DFT results

Compound; Symmetry; System; Functional; Remark; Result
NbPt3Al2; P4/mmm; -; r2SCAN meta-GGA; -; "real part of the dielectric function at 633 nm -0.87; dielectric loss factor ε″ at 633 nm wavelength 16"
Sr₂Pt₃O₉; #197; -; r2SCAN meta-GGA; -; "square root of the per-axis mean-square displacement (MSD) of Sr at 298 K 0.100 Å; square root of the per-axis mean-square displacement (MSD) of Pt at 298 K 0.060 Å; square root of the per-axis mean-square displacement (MSD) of O at 298 K 0.081 Å"
half-Heusler ScNiBi; F-43m; (331) surface, no spin; r2SCAN meta-GGA; may be polar; γ_surf 1.44 J/m^2
FrTlS4; P1; -; r2SCAN+rVV10 shifted to the HSE06 gap; -; "computed offset of the absorption onset above the band gap 0.10 eV; direct absorption edge (α = 10 μm⁻¹) 2.46 eV; direct absorption coefficient at 589 nm 0.00 per μm; ideal solar cell efficiency η (thickness L = 0.5 μm, direct absorption) 16.4 %"
MnSe₂O₅; #15; (110) slab, top layer Se, then O; r2SCAN+U; -; outward relaxation of surface Se atoms relative to the slab center -0.23 Å
Ge3TeSe2; P3m1; -; r2SCAN+rVV10; -; "volumetric mass density 5.74 g/cm³; energy above the lowest-energy combination of other phases 56 meV per atom; energy of cohesion 3.47 eV per atom"
Pd2CuZn2Al; P212121; -; r2SCAN meta-GGA; -; "width of the hyperbolic energy window 0.00 eV; chroma 8; CIE 1976 lightness (L*) 81; CIE a* 2; b* value 8; lowest of the three principal plasma energies 3.86 eV"
NaAgPbCdCl₆; #146; -; HSE06+BSE; -; "binding energy of the lowest zero-momentum exciton 0.946 eV; energy of the lowest optically active exciton 3.507 eV; index of refraction n at a wavelength of 589 nm accounting for electron-hole attraction 2.066"
TiPt2S2Se4; P-3m1; neutral S vacancy, 36-atom cell, from the pure elements; rMS-RPBEl; doubtful: it includes the strain energy of another functional's geometry; E_form 1.99 eV
SbSCl₉; #12; -; HSE06 hybrid DFT; -; computed bandgap energy 2.95 eV
ordered In₀.₇₅Al₀.₂₅Sb; #215; -; DFT-LDA; doubtful: it includes the strain energy of another functional's geometry; formation energy per atom -0.12 eV per atom
ordered TiFe₂Ga₀.₅Al₀.₅; #123; -; r2SCAN meta-GGA; -; "electron occupation of the 3d subshell per titanium atom 2.9; Ti 3d-band center vs. E_F (occupied states) -2.05 eV; electron occupation of the 3d subshell per iron atom 6.9; Fe 3d-band center vs. E_F (occupied states) -1.80 eV; electron occupation of the 4s subshell per gallium atom 1.2; Ga 4s-band center vs. E_F (occupied states) -7.47 eV"
La₂Cu₂Sn; #65; -; GGA-PBEsol; -; "lowest Γ-point phonon frequency excluding acoustic modes (imaginary reported as negative) 72.93 cm^-1; λ 0.800; electron mean free path at room temperature 2.675 nm"
chalcopyrite AgGaS₂; #122; hole carriers; r2SCAN + SOC; -; "thermopower at 900 K for a doping level of 1e+18 cm⁻³ 775 μV/K; thermopower at 900 K for a doping level of 1e+19 cm⁻³ 577 μV/K; thermopower at 900 K for a doping level of 1e+20 cm⁻³ 380 μV/K; thermopower at 900 K for a doping level of 1e+21 cm⁻³ 192 μV/K"
Pa₂RhC₂; #139; -; r2SCAN meta-GGA; -; C 2p-band center vs. E_F (occupied states) -3.00 eV
MgIrAs; #62; -; r2SCAN meta-GGA; -; "first-neighbor distance r(Ir–As) 2.47 Å; first-neighbor distance r(Mg–As) 2.82 Å"
LiV2(PO4)3; P21/c; -; r2SCAN+U; -; "elastic stiffness C11 120 GPa; elastic stiffness C12 51.1 GPa; elastic stiffness C13 27.8 GPa; elastic stiffness C22 190 GPa; elastic stiffness C23 47.9 GPa; elastic stiffness C33 144 GPa"
single-layer PtSe₂/Ni(111); -; -; r2SCAN+rVV10; -; "unrelaxed work of separation W_sep 1.66 J/m^2; monolayer–substrate separation 2.13 Å; contact work function 4.98 eV; vacuum level change (sheet-covered minus bare surface) 0.0604 eV"
ordered Mg₀.₂₅Cd₀.₇₅Se; #215; conduction electrons; HSE06 + SOC; -; "maximum S²σ/τ at room temperature 1.5 ×10¹⁰ W/(m K² s); maximum S²σ/τ at 600 K 4.2 ×10¹⁰ W/(m K² s); maximum S²σ/τ at 900 K 7.5 ×10¹⁰ W/(m K² s)"
double perovskite Ba₂YbRuO₆; -; -; r2SCAN meta-GGA; -; "shear modulus of elasticity 87.8 GPa; Young's modulus (Y) 221 GPa; transverse contraction ratio 0.26; volumetric mass density 7.51 g/cm³; modulus of hydrostatic compression 151 GPa; universal anisotropy factor A_U 0.18"
amorphous Ge38S38Te24; -; -; r2SCAN+rVV10; "a learned potential made the glass; its conductivities tend to be high"; "amorphous limit of thermal conductivity (Cahill–Pohl) at room temperature 0.33 W/m·K; high-temperature limit of the Cahill-Pohl minimum thermal conductivity 0.34 W/m·K; longitudinal sound velocity 2.68 km/s; transverse sound velocity v_t 1.53 km/s"
CoCuTi2; Imm2; -; r2SCAN meta-GGA; -; "D(E) averaged from about 0.2 eV below to about 0.2 eV above E_F 0.805 states/eV per atom; Fermi-surface average of v_F 2.080 10⁵ m/s; shear modulus (VRH average) 31.39 GPa; polycrystalline Young's modulus (Hill) 88.24 GPa; ν (Hill average) 0.406; polycrystalline P-wave velocity 5.445 km/s"
film of RbSmO₂(10-14) [R-3m] on BN(110) [F-43m]; -; -; r2SCAN+rVV10; -; "W_sep 1.52 J/m^2; shortest interatomic distance across the interface 1.48 Å; interface dipole Δ -4.24 eV"
CrPSe₄; #12; -; r2SCAN+rVV10 and PBEsol+U; -; "high-frequency dielectric constant 11.1; lattice contribution to the permittivity ε_latt 1.63; refr. index 3.33; Δn 1.096; electronic zero-frequency reflectivity R(0) 0.290; α_el 25.9 Å³ per formula unit"
Tl₂MoCl₆; #139; -; r2SCAN+U+rVV10; -; "effective mass of electrons in the (001) plane 1.1 m₀; electron mass parallel to the c-axis 26 m₀"
Cs2SrSi4; R3; -; r2SCAN meta-GGA; -; magnetization M 0.00 Bohr magnetons per atom
Cu₃Ge₂Sb; #194; (10-11) slab; r2SCAN meta-GGA; -; work function Φ 4.70 eV
YSc8; I4/mmm; (110) surface, 6.9 Å film; PET-OMat-S (machine-learned potential); -; γ_surf 1.02 J/m^2
Ba3SrSn8; Pmn21; -; r2SCAN meta-GGA; -; bulk modulus 26 GPa
KLa₂TaO₆; #12; neutral K vacancy, 40-atom supercell, referenced to the pure elements; MACE-MPA-0+D3(BJ) (machine-learned potential); -; E_form 2.23 eV
Sr2NiReO6; I4/m; -; r2SCAN+U; -; "net magnetization 0.29 T; DOS spin polarization at E_F 100 %"
HfRh₃Ge₂; #194; Ta atom occupying a Hf lattice site, 1 out of 6; HSE06 hybrid DFT; -; substitutional energy 1.59 eV